First-principles data

Compound, Space group, Method, Remark, Result
trigonal Hf3C2N, P-3m1, PBEsol, -, unit cell volume 71.94 Å³; number of atoms in the cell 6; volume per atom 11.99 Å³
orthorhombic Sn2YKO6, Amm2, PBEsol, -, unit cell volume 265.4 Å³; number of formula units Z 2
orthorhombic GaYLaSi, Amm2, r2SCAN, -, unit cell volume (8 atoms) 199.9 Å³
monoclinic Co5Cr, Pm, PBEsol, doubtful: it relaxed to a cell whose proportions differ from the given one's by over 8%, unit cell volume 61.66 Å³; number of atoms in the cell 6; volume per atom 10.28 Å³
orthorhombic dinickel germanide, Pnma, r2SCAN, -, unit cell volume (12 atoms) 138.7 Å³
tetragonal Pb3RhLa, I4mm, r2SCAN, -, unit cell volume (Z = 2) 276.7 Å³
rhombohedral MnMgLa2O6, R-3, r2SCAN, -, unit cell volume (hexagonal axes) 349.2 Å³; number of atoms in the cell 30; volume per atom 11.64 Å³
B2 CuSc, Pm-3m, rVV10, -, unit cell volume (2 atoms) 34.78 Å³
rhombohedral sodium hexafluorophosphate, R-3m, HSE06, -, unit cell volume (hexagonal axes) 294.7 Å³; number of formula units Z 3
rosiaite-type lead metaantimonate, -, SCAN, -, unit cell volume (9 atoms) 131.5 Å³; volume per atom 14.61 Å³
WFe, Cmmm, MACE-MPA-0 (machine-learned potential), -, unit cell volume (4 atoms) 54.15 Å³
rhombohedral Co6Ti7, R-3m, PBEsol, -, "unit cell volume (hexagonal axes, 39 atoms) 503.4 Å³"
monoclinic Ru3MnAs8, P2/m, r2SCAN, -, unit cell volume 204.7 Å³; number of formula units Z 1; volume per atom 17.06 Å³
tetragonal Al5AgMn4, P4/mmm, PBEsol, -, unit cell volume 133.4 Å³; number of atoms in the cell 10
tetragonal AlHg2CuS4, I-42m, HSE06, -, unit cell volume (Z = 2) 353.1 Å³
rhombohedral ordered Cd0.25Hg0.75S0.75Se0.25, R3m, PET-OMAD-S (machine-learned potential), -, "unit cell volume (hexagonal axes, 24 atoms) 623.9 Å³; volume per atom 26.00 Å³"
trigonal Al3Ga2InN6, P3m1, PBEsol, -, unit cell volume (Z = 1) 138.6 Å³
L12 Cu3Ag, Pm-3m, PET-OMat-S (machine-learned potential), -, unit cell volume 53.25 Å³; number of atoms in the cell 4; volume per atom 13.31 Å³
Fe3Al2, Fdd2, PBEsol, -, unit cell volume (40 atoms) 483.2 Å³
monoclinic Y4CdSe7, Cm, PBEsol, -, unit cell volume 593.8 Å³; number of formula units Z 2
A15 SnV3, Pm-3n, PBEsol, -, unit cell volume (8 atoms) 117.6 Å³; volume per atom 14.71 Å³
orthorhombic Sc2MgPbO5, Cmcm, r2SCAN, -, unit cell volume 440.6 Å³; number of formula units Z 4
orthorhombic Ga3V2Ti, Cmmm, r2SCAN, -, unit cell volume (12 atoms) 171.1 Å³
Ru2CoNi, P2/m, PBEsol, -, unit cell volume (4 atoms) 49.27 Å³; volume per atom 12.32 Å³
Ba3As2Sb, P-62m, r2SCAN+D3(BJ), -, unit cell volume 458.1 Å³; number of atoms in the cell 12
Cs4Cd3PbBr12, Im-3m, PBEsol, -, unit cell volume (Z = 2) 1388 Å³; volume per atom 34.69 Å³
Fe4Ga5Si3, C2, MACE-MPA-0 (machine-learned potential), -, unit cell volume 366.7 Å³; number of atoms in the cell 24
tetragonal Co3Fe2Mn, P4/mmm, r2SCAN, -, unit cell volume (6 atoms) 69.00 Å³
monoclinic VCr2F6, P21/c, r2SCAN+U, -, unit cell volume (Z = 2) 229.0 Å³
CaMn3O4, Pm-3m, r2SCAN+U, -, unit cell volume 93.12 Å³; number of atoms in the cell 8; volume per atom 11.64 Å³
In6Al2PtO8, Fm-3m, r2SCAN, -, unit cell volume (Z = 4) 985.4 Å³; volume per atom 14.49 Å³
orthorhombic Cu2Ag2CaSrSi4, C222, PET-OMAD-S (machine-learned potential), -, unit cell volume 354.1 Å³; number of formula units Z 2; volume per atom 17.70 Å³